## Li₂HfCl₆ (lithium hafnium chloride), Se incorporated on the Cl sublattice in a sheet, substituted fraction x = 1/24
GGA-PBEsol results
net spin moment of the cell: 1 μB
largest spin moment on one atom: 0.575 μB